First-principles data

SnGaTi (Cmcm, #63) was studied in r2SCAN meta-GGA, where its density equals 7.09 g/cm³, its energy above competing phases equals 138 meV/atom, its cohesive energy equals 3.84 eV/atom and its states at Fermi level equals 0.68 per eV per atom.
Li8Be5B6O18 (P-1, #2) was studied in r2SCAN shifted to the HSE06 gap, where its refractive index at long wavelengths equals 1.59, its electronic permittivity equals 2.53, its refractive index at 589 nm equals 1.60, its birefringence at long wavelengths equals 0.058, its birefringence at 589 nm equals 0.060 and its Abbe number equals 83.